DFT results

We ran HSEsol+SOC on In4AlAsN2Sb2 (space group #8) and found that its calculated energy band gap is 0.00 eV.
When KUSe2Cl (space group P21/m) is calculated with r2SCAN+rVV10, the Bader partial charge averaged over K sites is 0.84 e, the Bader partial charge averaged over U sites is 2.04 e, the Bader partial charge averaged over Se sites is -1.09 e and the Bader partial charge averaged over Cl sites is -0.71 e.
When Mg6PdSb2 (space group #189) is calculated with DFT-r2SCAN, the density of states at the Fermi level is 0.44 per eV per atom.
We ran DFT-r2SCAN on Mn3IrGe (space group #198) and found that its shear modulus μ is 65.1 GPa, its modulus of elasticity is 168 GPa, its Poisson's ratio σ is 0.29, its ρ is 9.76 g/cm^3, its bulk modulus B is 136 GPa and its universal anisotropy factor A_U is 0.04.
When K3TaSeS3 (space group R3c) is calculated with r2SCAN+rVV10, the volume per atom is 29.4 Å³ per atom.
When Ba4FeTaO8 (space group #65) is calculated with DFT-HSE06, the largest unsigned sphere-projected magnetic moment among iron sites is 4.04 μ_B and the largest unsigned sphere-projected magnetic moment among oxygen sites is 0.15 μ_B.
We ran DFT-r2SCAN on cubic lead scandium tantalate and found that its volume per atom is 13.4 Å³ per atom.
We ran DFT-r2SCAN on Sc2Ni3Si (space group #194) and found that its nearest-neighbour bond length d(Ni–Si) is 2.40 Å and its nearest-neighbour bond length d(Sc–Ni) is 2.76 Å.